Formula	Method	Remark	Result
V3B4(001) [Immm] on SiC(110) [F-43m]	r2SCAN+rVV10	this method failed a lab check: work of separation	work of separation 4.53 J/m2
CaSe(100) [Fm-3m] on BaZrO3(100) [Pm-3m]	r2SCAN+rVV10	-	work of separation 1.35 J/m2; d_min (film–substrate) 2.71 Å; potential step due to the interface dipole 0.87 eV
Ba(110)/TiN(001) interface	r2SCAN+rVV10	-	work of separation 0.94 J/m2; work of adhesion (lesser of the work of separation and twice the metal surface energy) 0.80 J/m2; wetting angle θ 0 deg; interface distance d_int 2.74 Å
P42/mnm MgF2(101) on P21 Te2O5(001)	r2SCAN+rVV10	-	work of separation 0.977 J/m2; d_min (film–substrate) 2.01 Å; potential step due to the interface dipole -0.00513 eV
NbPd3(001) [I4/mmm] on Cu2CdGeSe4(001) [I-42m]	r2SCAN+rVV10	this method failed a lab check: work of separation	work of separation 2.72 J/m2
MoGe2(001) [Pnma] on MoTe2(0001) [P6_3/mmc]	r2SCAN+rVV10	this method failed a lab check: work of separation	work of separation 1.10 J/m2
Pm-3m NdZn(110) on I-42d AgInS2(101)	r2SCAN+rVV10	this method failed a lab check: work of separation	work of separation 1.96 J/m2
ScS(100) [Fm-3m] on SnO2(100) [P4_2/mnm]	r2SCAN+rVV10	this method failed a lab check: work of separation	work of separation 2.42 J/m2
Pnma BaH2(100) on P63/mmc MoSe2(0001)	r2SCAN+rVV10	-	work of separation 0.379 J/m2; d_min (film–substrate) 2.74 Å; potential step due to the interface dipole -0.281 eV
SrCl2(111) [Fm-3m] on KInTe2(100) [I4/mcm]	r2SCAN+rVV10	-	work of separation 0.203 J/m2; d_min (film–substrate) 3.07 Å; potential step due to the interface dipole -0.129 eV
Fe(110)/TiO2-terminated SrTiO3(001) interface	r2SCAN+rVV10	this method failed a lab check: a work of adhesion's change between two substrates	work of separation 1.91 J/m2; work of adhesion (lesser of the work of separation and twice the metal surface energy) 1.91 J/m2; wetting angle θ 109 deg
Au(111) [Fm-3m] on InSe(0001) [P6_3/mmc]	r2SCAN+rVV10	this method failed a lab check: work of separation	work of separation 0.564 J/m2
R-3m TlBiS2(10-14) on C2/m Ga2O3(100)	r2SCAN+rVV10	-	work of separation 0.562 J/m2; d_min (film–substrate) 2.55 Å; potential step due to the interface dipole -0.759 eV
I41/amd TiO2(112) on Cmcm La3TaO7(100)	r2SCAN+rVV10	-	work of separation 0.462 J/m2; d_min (film–substrate) 2.70 Å; potential step due to the interface dipole 2.05 eV
Pm-3m LuPd(100) on P21/m Ir4Si5(001)	r2SCAN+rVV10	-	work of separation 3.37 J/m2; d_min (film–substrate) 2.56 Å; contact potential difference Φ(LuPd) − Φ(Ir4Si5) -0.68 eV
NaInS2(10-14) [R-3m] on CoAsS(100) [Pca2_1], fit 2	r2SCAN+rVV10	-	work of separation 0.817 J/m2; d_min (film–substrate) 2.47 Å; potential step due to the interface dipole -0.790 eV
La2Zr2O7(110) [Fd-3m] on BaMg2P2(0001) [P-3m1]	r2SCAN+rVV10	-	work of separation 0.87 J/m2; d_min (film–substrate) 1.98 Å; potential step due to the interface dipole -0.77 eV
Pm-3m SrZrO3(110) on Fm-3m ZrO2(110)	r2SCAN+rVV10	-	work of separation 1.99 J/m2; d_min (film–substrate) 2.01 Å; potential step due to the interface dipole 0.20 eV
Pm-3m VIr3(100) on Fm-3m YSe(100)	r2SCAN+rVV10	-	work of separation 2.68 J/m2; d_min (film–substrate) 2.81 Å; contact potential difference Φ(VIr3) − Φ(YSe) 2.61 eV
C2/c NdNbO4(22-1) on Cmcm La3TaO7(110)	r2SCAN+rVV10	-	work of separation 1.53 J/m2; d_min (film–substrate) 2.35 Å; potential step due to the interface dipole 1.17 eV
PbSb2O6(10-12) [P-31m] on SiS2(110) [Ibam]	r2SCAN+rVV10	-	work of separation 0.26 J/m2; d_min (film–substrate) 2.86 Å; potential step due to the interface dipole 0.94 eV
Nb3Te(110) [Pm-3n] on Ta2O5(100) [C2/c]	r2SCAN+rVV10	this method failed a lab check: work of separation	work of separation 2.60 J/m2
I-42d CdSnAs2(110) on R-3c AlF3(11-20)	r2SCAN+rVV10	-	work of separation 0.45 J/m2; d_min (film–substrate) 2.30 Å
PbO(100) [Pbcm] on CdCN2(01-12) [R-3m]	r2SCAN+rVV10	-	work of separation 0.43 J/m2; d_min (film–substrate) 3.16 Å; potential step due to the interface dipole -0.22 eV
Cu2SnS3(010) [Cc] on BN(0001) [P6_3/mmc]	r2SCAN+rVV10	-	work of separation 0.273 J/m2; d_min (film–substrate) 3.34 Å; potential step due to the interface dipole 0.194 eV
Li(110) [Im-3m] on W(110) [Pm-3n], fit 2	r2SCAN+rVV10	-	work of separation 2.49 J/m2; d_min (film–substrate) 2.62 Å; contact potential difference Φ(Li) − Φ(W) -1.54 eV
Si(100) [Fd-3m] on Sr2ZnN2(001) [I4/mmm]	r2SCAN+rVV10	-	work of separation 2.66 J/m2; d_min (film–substrate) 1.73 Å; potential step due to the interface dipole 3.57 eV
Bi4Se3(0001) [R-3m] on SnO2(101) [P4_2/mnm]	r2SCAN+rVV10	this method failed a lab check: work of separation	work of separation 0.655 J/m2
P-3m1 Ta2C(01-11) on R-3m LaCuO2(01-12)	r2SCAN+rVV10	this method failed a lab check: work of separation	work of separation 2.11 J/m2
Re(10-11) [P6_3/mmc] on Cu(110) [Fm-3m], fit 3	r2SCAN+rVV10	-	work of separation 3.95 J/m2; d_min (film–substrate) 2.40 Å; contact potential difference Φ(Re) − Φ(Cu) 0.602 eV
CuAlTe2(001) [I-42d] on BaSnO3(100) [Pm-3m], fit 2	r2SCAN+rVV10	-	work of separation 0.376 J/m2; d_min (film–substrate) 2.56 Å; potential step due to the interface dipole 1.82 eV
P63/mmc TiSe(10-10) on P4/nmm Ta2Se(001)	r2SCAN+rVV10	-	work of separation 0.565 J/m2; d_min (film–substrate) 3.06 Å; contact potential difference Φ(TiSe) − Φ(Ta2Se) 0.206 eV